First-principles data

monoclinic AlNiZr2 (P21/m, no. 11) by r2SCAN => imaginary part of the interband dielectric function at 3 eV 17, imaginary part of the interband dielectric function at 5 eV 9.7
orthorhombic Al5CuPdSr (Imm2, no. 44) by r2SCAN => imaginary part of the interband dielectric function at 0.5 eV 26, imaginary part of the interband dielectric function at 0.75 eV 39, imaginary part of the interband dielectric function at 1 eV 25, imaginary part of the interband dielectric function at 1.25 eV 27, imaginary part of the interband dielectric function at 1.5 eV 21, imaginary part of the interband dielectric function at 2 eV 24